First-principles data

1. tetragonal Ca1 Ir1 N1 P1 [P4/nmm, tetragonal]: r²SCAN principal component of the electric field gradient at the nitrogen site 0.90 ×10²¹ V/m², EFG asymmetry parameter η at the N site 0.00, modulus of the nitrogen nuclear quadrupole coupling e²Qq/h 0.447 MHz, frequency of the uppermost N NQR line 0.335 MHz
2. trigonal O9 Sc2 Sr3 Te1 [P-3m1, trigonal]: r²SCAN principal component of the electric field gradient at the scandium site 0.089 ×10²¹ V/m², EFG asymmetry parameter η at the Sc site 0.00, modulus of the scandium nuclear quadrupole coupling e²Qq/h 0.474 MHz, frequency of the uppermost Sc NQR line 0.102 MHz, principal component of the electric field gradient at the tellurium site 0.184 ×10²¹ V/m², EFG asymmetry parameter η at the Te site 0.00
3. Y4HfZn5 [P4/mmm]: r²SCAN principal component of the electric field gradient at the hafnium site 9.84 ×10²¹ V/m², EFG asymmetry parameter η at the Hf site 0.00, modulus of the hafnium nuclear quadrupole coupling e²Qq/h 802 MHz, frequency of the uppermost Hf NQR line 172 MHz
4. monoclinic Cr1 K1 O7 P2 [P21/c, monoclinic]: r²SCAN+U principal component of the electric field gradient at the potassium site -1.42 ×10²¹ V/m², EFG asymmetry parameter η at the K site 0.07, modulus of the potassium nuclear quadrupole coupling e²Qq/h 2.07 MHz, frequency of the uppermost K NQR line 1.04 MHz, principal component of the electric field gradient at the chromium site 0.46 ×10²¹ V/m², EFG asymmetry parameter η at the Cr site 0.78